DFT results

r2SCAN gives HfZr2PdCu2Al3 [Amm2] an unscreened Drude ħω_p of 2.68 eV, a minimum Drude plasma frequency over polarization directions of 1.95 eV, a position of the lowest plasmon resonance of 15.78 eV, a solar absorptance αs (opaque) of 44 %, a daylight transmittance of a 10 nm film of 24 % and a spectral extent of optical hyperbolicity of 0.00 eV.

r2SCAN gives Pd3S8 [R-3] an unscreened Drude ħω_p of 3.64 eV, a minimum Drude plasma frequency over polarization directions of 3.58 eV, a position of the lowest plasmon resonance of 21.16 eV, a negative of the ratio of the real to the imaginary part of the permittivity at 633 nm of 0.66, a solar absorptance αs (opaque) of 48 % and a daylight transmittance of a 10 nm film of 63 %.